First-principles data

Formula, Symmetry, Case, Functional, Remark, Result
KMgH9C2O10, P-1, holes, r2SCAN with spin–orbit coupling, "The holes are so heavy that they may hop rather than move in bands, which the calculation assumes", thermoelectric power (TEP) at 600 K with doping of 1e+18 per cubic centimetre 802 μV/K; thermoelectric power (TEP) at 600 K with doping of 1e+19 per cubic centimetre 603 μV/K; thermoelectric power (TEP) at 600 K with doping of 1e+20 per cubic centimetre 404 μV/K; thermoelectric power (TEP) at 600 K with doping of 1e+21 per cubic centimetre 199 μV/K
GaAgSiO4, No. 82, electron transport, HSE06 with spin–orbit coupling, -, thermoelectric power (TEP) at 600 K with doping of 1e+18 per cubic centimetre -469 μV/K; thermoelectric power (TEP) at 600 K with doping of 1e+19 per cubic centimetre -274 μV/K; thermoelectric power (TEP) at 600 K with doping of 1e+20 per cubic centimetre -107 μV/K
aluminate sodalite WAl6Sr4O16, No. 217, hole transport, r2SCAN with spin–orbit coupling, -, thermoelectric power (TEP) at 600 K with doping of 1e+18 per cubic centimetre 672 μV/K; thermoelectric power (TEP) at 600 K with doping of 1e+19 per cubic centimetre 474 μV/K; thermoelectric power (TEP) at 600 K with doping of 1e+20 per cubic centimetre 279 μV/K; thermoelectric power (TEP) at 600 K with doping of 1e+21 per cubic centimetre 102 μV/K
GaCaSbO5, No. 15, electron transport, HSE06 with spin–orbit coupling, -, thermoelectric power (TEP) at 600 K with doping of 1e+18 per cubic centimetre -452 μV/K; thermoelectric power (TEP) at 600 K with doping of 1e+19 per cubic centimetre -258 μV/K; thermoelectric power (TEP) at 600 K with doping of 1e+20 per cubic centimetre -96 μV/K
CaBa2B6O12, No. 148, hole transport, HSE06 with spin–orbit coupling, -, thermoelectric power (TEP) at 600 K with doping of 1e+18 per cubic centimetre 763 μV/K; thermoelectric power (TEP) at 600 K with doping of 1e+19 per cubic centimetre 564 μV/K; thermoelectric power (TEP) at 600 K with doping of 1e+20 per cubic centimetre 365 μV/K; thermoelectric power (TEP) at 600 K with doping of 1e+21 per cubic centimetre 162 μV/K
Cd2GeP4, No. 62, hole transport, r2SCAN with spin–orbit coupling, "The undoped crystal's own electrons and holes change the coefficient by 10 μV/K or more up to 10¹⁸ per cm³ at 900 K, and the second set's often at heavier doping and lower temperature too. Those values hang on the gap, and on giving electrons and holes the same relaxation time. r2SCAN usually makes a gap too narrow. HSE06 gives these bands a gap of 1.26 eV", thermoelectric power (TEP) at 600 K with doping of 1e+18 per cubic centimetre 592 μV/K; thermoelectric power (TEP) at 600 K with doping of 1e+19 per cubic centimetre 396 μV/K; thermoelectric power (TEP) at 600 K with doping of 1e+20 per cubic centimetre 207 μV/K; thermoelectric power (TEP) at 600 K with doping of 1e+21 per cubic centimetre 74 μV/K
Mg2OSe, No. 59, hole transport, r2SCAN with spin–orbit coupling, -, thermoelectric power (TEP) at 600 K with doping of 1e+18 per cubic centimetre 672 μV/K; thermoelectric power (TEP) at 600 K with doping of 1e+19 per cubic centimetre 474 μV/K; thermoelectric power (TEP) at 600 K with doping of 1e+20 per cubic centimetre 275 μV/K; thermoelectric power (TEP) at 600 K with doping of 1e+21 per cubic centimetre 79 μV/K
IrSb3, Im-3, electrons, HSE06 with spin–orbit coupling, -, thermoelectric power (TEP) at 600 K with doping of 1e+18 per cubic centimetre -562 μV/K; thermoelectric power (TEP) at 600 K with doping of 1e+19 per cubic centimetre -372 μV/K; thermoelectric power (TEP) at 600 K with doping of 1e+20 per cubic centimetre -225 μV/K; thermoelectric power (TEP) at 600 K with doping of 1e+21 per cubic centimetre -122 μV/K
alpha-Hf2O9P2, -, electron transport, r2SCAN with spin–orbit coupling, -, thermoelectric power (TEP) at 600 K with doping of 1e+18 per cubic centimetre -698 μV/K; thermoelectric power (TEP) at 600 K with doping of 1e+19 per cubic centimetre -500 μV/K; thermoelectric power (TEP) at 600 K with doping of 1e+20 per cubic centimetre -301 μV/K; thermoelectric power (TEP) at 600 K with doping of 1e+21 per cubic centimetre -106 μV/K
BiCa4NTe, No. 63, electron transport, r2SCAN with spin–orbit coupling, "The undoped crystal's own electrons and holes change the coefficient by 10 μV/K or more up to 10¹⁸ per cm³ at 900 K, and the second set's often at heavier doping and lower temperature too. Those values hang on the gap, and on giving electrons and holes the same relaxation time. r2SCAN usually makes a gap too narrow. HSE06 gives these bands a gap of 0.87 eV", thermoelectric power (TEP) at 600 K with doping of 1e+18 per cubic centimetre -458 μV/K; thermoelectric power (TEP) at 600 K with doping of 1e+19 per cubic centimetre -268 μV/K; thermoelectric power (TEP) at 600 K with doping of 1e+20 per cubic centimetre -107 μV/K
rhombohedral Li3In2P3O12, -, hole transport, r2SCAN with spin–orbit coupling, "The holes are so heavy that they may hop rather than move in bands, which the calculation assumes", thermoelectric power (TEP) at 600 K with doping of 1e+18 per cubic centimetre 810 μV/K; thermoelectric power (TEP) at 600 K with doping of 1e+19 per cubic centimetre 612 μV/K; thermoelectric power (TEP) at 600 K with doping of 1e+20 per cubic centimetre 414 μV/K; thermoelectric power (TEP) at 600 K with doping of 1e+21 per cubic centimetre 216 μV/K
pyrochlore Y2Ti2O7, Fd-3m, holes, r2SCAN with spin–orbit coupling, -, thermoelectric power (TEP) at 600 K with doping of 1e+18 per cubic centimetre 780 μV/K; thermoelectric power (TEP) at 600 K with doping of 1e+19 per cubic centimetre 582 μV/K; thermoelectric power (TEP) at 600 K with doping of 1e+20 per cubic centimetre 384 μV/K; thermoelectric power (TEP) at 600 K with doping of 1e+21 per cubic centimetre 188 μV/K
ordered Sr0.2Ca0.8Se, No. 12, hole transport, r2SCAN with spin–orbit coupling, -, thermoelectric power (TEP) at 600 K with doping of 1e+18 per cubic centimetre 583 μV/K; thermoelectric power (TEP) at 600 K with doping of 1e+19 per cubic centimetre 386 μV/K; thermoelectric power (TEP) at 600 K with doping of 1e+20 per cubic centimetre 198 μV/K; thermoelectric power (TEP) at 600 K with doping of 1e+21 per cubic centimetre 66 μV/K
CaTiTeO6, P312, electrons, HSE06 with spin–orbit coupling, -, thermoelectric power (TEP) at 600 K with doping of 1e+18 per cubic centimetre -584 μV/K; thermoelectric power (TEP) at 600 K with doping of 1e+19 per cubic centimetre -387 μV/K; thermoelectric power (TEP) at 600 K with doping of 1e+20 per cubic centimetre -201 μV/K; thermoelectric power (TEP) at 600 K with doping of 1e+21 per cubic centimetre -65 μV/K
Ca4BiSbS, I4mm, holes, r2SCAN with spin–orbit coupling, "The undoped crystal's own electrons and holes change the coefficient by 10 μV/K or more up to 10¹⁸ per cm³ at 900 K, and the second set's often at heavier doping and lower temperature too. Those values hang on the gap, and on giving electrons and holes the same relaxation time. r2SCAN usually makes a gap too narrow", thermoelectric power (TEP) at 600 K with doping of 1e+18 per cubic centimetre 467 μV/K; thermoelectric power (TEP) at 600 K with doping of 1e+19 per cubic centimetre 277 μV/K; thermoelectric power (TEP) at 600 K with doping of 1e+20 per cubic centimetre 130 μV/K; thermoelectric power (TEP) at 600 K with doping of 1e+21 per cubic centimetre 39 μV/K
Ga2Mg3Se6, No. 146, electron transport, r2SCAN with spin–orbit coupling, -, thermoelectric power (TEP) at 600 K with doping of 1e+18 per cubic centimetre -416 μV/K; thermoelectric power (TEP) at 600 K with doping of 1e+19 per cubic centimetre -225 μV/K; thermoelectric power (TEP) at 600 K with doping of 1e+20 per cubic centimetre -80 μV/K